compound	space group	case	theory	thermopower S with 1e+18 carriers/cm³ at 600 K [μV/K]	thermopower S with 1e+19 carriers/cm³ at 600 K [μV/K]	thermopower S with 1e+20 carriers/cm³ at 600 K [μV/K]	thermopower S with 1e+21 carriers/cm³ at 600 K [μV/K]
CH4N3Rb	Pnma	electrons	HSE06 with spin–orbit coupling	-735	-537	-338	-143